DFT results

compound & space group & case & functional & remark & substitution energy E$_{sub}$ [eV] \\
\hline
URhAl & #189 & substitutional Ag impurity at the Rh site (AgRh) (next to 6 Al and 3 U), 1 in 9 & r²SCAN & doubtful & 1.98 \\
NiSi & Pmmn & Fe substituting for Ni, 1 in 16 & PET-OMat-S (machine-learned potential) & - & 0.24 \\
Ti3Co5 & Cmmm & Mo substituting for Ti (8-fold site), 1 in 12 & PET-OMat-S (machine-learned potential) & - & 1.30 \\
AuCu$_3$Zn$_4$ & #123 & substitutional Sn impurity at the Zn site (SnZn), 1 in 16 & PBEsol & - & 0.81 \\
Ba$_2$FeTaO$_6$ & #225 & substitutional Sn impurity at the Fe site (SnFe), 1 in 4 & HSE06 & not the ground state; doubtful: it includes the strain energy of another functional's geometry & 0.75 \\
Zr2Sn2PtS10 & P-3m1 & In substituting for Zr, 1 in 6 & OFR2 & doubtful: it includes the strain energy of another functional's geometry & 4.43 \\
Ti$_3$O$_4$ & #139 & substitutional N impurity at the O site (NO) (4-fold site), 1 in 20 & LDA & doubtful: it includes the strain energy of another functional's geometry & 2.15 \\
MgHfNiZn & #216 & substitutional In impurity at the Mg site (InMg), 1 in 8 & SevenNet-l3i5 (machine-learned potential) & - & 0.09 \\
Sc$_5$Ge$_3$ & #193 & substitutional W impurity at the Sc site (WSc) (8-fold site), 1 in 20 & WC & doubtful: it includes the strain energy of another functional's geometry & 1.75 \\
HgSbAs & #156 & substitutional Ga impurity at the Sb site (GaSb), 1 in 9 & PBEsol & - & -0.15 \\
Mg3Y3Cu2Zn & P31m & Ni substituting for Cu, 1 in 6 & MACE-MPA-0 (machine-learned potential) & - & -0.28 \\
FeCo2NiB4 & Pm & Al substituting for B (site 3 of 4), 1 in 16 & PET-OMAD-S (machine-learned potential) & - & 2.25 \\
Ga$_3$AlPAs$_3$ & #25 & substitutional Sn impurity at the Ga site (SnGa) (next to 3 As and 1 P), 1 in 12 & PET-OMAD-S (machine-learned potential) & - & 0.72 \\
chalcopyrite ZnSnAs$_2$ & - & substitutional Ge impurity at the As site (GeAs), 1 in 16 & LDA & doubtful: it includes the strain energy of another functional's geometry & 0.92 \\
As$_2$SSe$_2$ & #12 & substitutional I impurity at the Se site (ISe) (3-fold site), 1 in 12 & PET-OMat-S+D3(BJ) (machine-learned potential) & - & 0.12 \\
Nb3MoRu & C2/c & V substituting for Mo, 1 in 6 & r²SCAN & - & 0.17 \\